DFT results

GAM run on La2Ni2O3N (Fmmm) (remark: another spin order may be lower) finished: total magnetic moment = 1.00 μB per formula unit
r2SCAN run on DyAcSi (Pnma) (remark: 4f moments left out) finished: total magnetic moment = 0.00 μB per formula unit
vdW-DF2 run on intermetallic ErV₂Ga₄ (I4/mmm) (remark: other calculations of this phase find no net moment) finished: total magnetic moment = 2.81 μB per formula unit
PBE run on intermetallic NiSn₂ (Pa-3) finished: total magnetic moment = 0.00 μB per formula unit
PBE+U run on iron manganese oxide Fe₂Mn₂O₇ (Fdd2) finished: total magnetic moment = 0.00 μB per formula unit
RPBE run on Fe2CoPt2MnNi2 (C2/m) (remark: doubtful; another spin order may be lower) finished: total magnetic moment = 12.72 μB per formula unit
r²SCAN+rVV10 run on LiSbF₆ (R-3) finished: total magnetic moment = 0.00 μB per formula unit
PBEsol run on lanthanum ruthenium manganese silicide LaRuMnSi₂ (I-4m2) finished: total magnetic moment = 2.51 μB per formula unit
r²SCAN+U run on CaTa4VO12 (P1) finished: total magnetic moment = 0.00 μB per formula unit
r2SCAN run on Sc2FeIr4SiB2 (P4/mbm) finished: total magnetic moment = 0.00 μB per formula unit
PBE+U run on potassium niobium chromium oxide K₂Nb₄Cr₂O₁₃ (C2/m) finished: total magnetic moment = 0.00 μB per formula unit
LDA run on intermetallic Fe₂Ni (Cmme) (remark: another spin order may be lower) finished: total magnetic moment = 4.83 μB per formula unit